{"compound": "triclinic Sc2SnO5", "space_group": "P-1", "method": "r2SCAN+rVV10", "unit-cell volume (48 atoms) [Å³]": 557.3, "volume per atom [Å³]": 11.61}
{"compound": "cubic LiCo2Ge", "space_group": "Fm-3m", "method": "LDA", "unit cell volume (Z = 4) [Å³]": 162.5}
{"compound": "trigonal V2PdAuS4", "space_group": "P-3m1", "method": "r2SCAN", "unit cell volume (8 atoms) [Å³]": 131.1}
{"compound": "trigonal Bi11CmGe12Te36", "space_group": "P321", "method": "r2SCAN+rVV10", "volume of the unit cell [Å³]": 2049, "number of atoms in the cell": 60, "volume per atom [Å³]": 34.15}